Computed values

trigonal KTlHfF6 in P312 was studied in vdW-DF3-opt2, where its minimum optical phonon frequency ω_min at the Γ point (imaginary modes negative) equals -41.94 cm^-1.
Within PBEsol, perovskite SrCoO3 is found to have a λep (minority spin) of 0.88 and a minority-spin transport electron-phonon coupling constant of 0.99.
Within r2SCAN+rVV10 with HSE06 band edges, a tetragonal GeO2(110)/TiO2(110) [P42/mnm] junction, fit 2 is found to have a ΔEv (GeO2 relative to TiO2) of -0.0885 eV and a ΔEc (GeO2 relative to TiO2) of 0.287 eV.
triclinic Sr16Ti12O39 in P1 was studied in r2SCAN+U, where its incompressibility K equals 147 GPa.